Calculated properties

amorphous Ge40Se24Te36 / r2SCAN+rVV10 (remark: a learned potential made the glass) / harmonic heat capacity (500 K) 0.262 J/(g K) / harmonic heat capacity (600 K) 0.263 J/(g K)
La4AsTe3 (space group #65) / DFT (PBEsol) / density of states within about 0.2 eV of the Fermi level 0.513 states/eV per atom